Calculated properties

r²SCAN gives WO3 (P4/nmm) (remark: has imaginary modes) a most imaginary phonon frequency of -165 cm-1, a highest phonon frequency of 1088 cm-1 and a highest longitudinal phonon frequency at gamma of 1056 cm-1.
r²SCAN predicts that SrHfO3 (Imma) (remark: has imaginary modes) has a most imaginary phonon frequency of -64 cm-1 and a highest phonon frequency of 823 cm-1.